Computed values

DFT (r2SCAN) predicts that SrIn6Sn2 [P4/mmm] has a bandwidth of hyperbolic dispersion of 0.00 eV and a mean imaginary part of the interband dielectric function from 800 to 2500 nm of 78.
DFT (r2SCAN) predicts that YFe2Ge2 [I4/mmm] has a bandwidth of hyperbolic dispersion of 0.00 eV and a mean imaginary part of the interband dielectric function from 800 to 2500 nm of 26.
DFT (r2SCAN) gives Y3Pd4In7 [C2/m] a bandwidth of hyperbolic dispersion of 0.00 eV and a mean imaginary part of the interband dielectric function from 800 to 2500 nm of 49.
r2SCAN+U gives SrLaTi2O6 [I-42m] a bandwidth of hyperbolic dispersion of 0.00 eV and a mean imaginary part of the interband dielectric function from 800 to 2500 nm of 0.59.
DFT (r2SCAN) gives SrAu2ZnIn [I-4m2] a bandwidth of hyperbolic dispersion of 0.00 eV and a mean imaginary part of the interband dielectric function from 800 to 2500 nm of 29.
DFT (r2SCAN) predicts that NiRh2 [Immm] has a bandwidth of hyperbolic dispersion of 0.00 eV and a mean imaginary part of the interband dielectric function from 800 to 2500 nm of 90.
DFT (r2SCAN) predicts that AgZn2 [Cmcm] has a bandwidth of hyperbolic dispersion of 0.00 eV and a mean imaginary part of the interband dielectric function from 800 to 2500 nm of 24.
DFT (r2SCAN) predicts that Y5Cu3 [P4/mmm] has a bandwidth of hyperbolic dispersion of 0.00 eV and a mean imaginary part of the interband dielectric function from 800 to 2500 nm of 36.
DFT (r2SCAN) predicts that BaLaIn2 [P4/mmm] has a bandwidth of hyperbolic dispersion of 0.00 eV and a mean imaginary part of the interband dielectric function from 800 to 2500 nm of 25.
DFT (r2SCAN) predicts that LaY2Al [Immm] has a bandwidth of hyperbolic dispersion of 0.00 eV and a mean imaginary part of the interband dielectric function from 800 to 2500 nm of 32.
DFT (r2SCAN) gives AcPd4Al [Cmmm] a bandwidth of hyperbolic dispersion of 0.00 eV and a mean imaginary part of the interband dielectric function from 800 to 2500 nm of 46.
DFT (r2SCAN) predicts that Y3Pd3Zn [Cmcm] has a bandwidth of hyperbolic dispersion of 0.00 eV and a mean imaginary part of the interband dielectric function from 800 to 2500 nm of 44.